Mg5NiAu4 [P4/mmm] | r2SCAN meta-GGA | ΔE_f -0.5 eV per atom